Ti7Ni6 (R-3m) by PET-OMat-S (machine-learned potential) -> bulk modulus 146 GPa
triclinic CdHg4Se3S2 (P1) by PET-OMAD-S (machine-learned potential) -> bulk modulus 53 GPa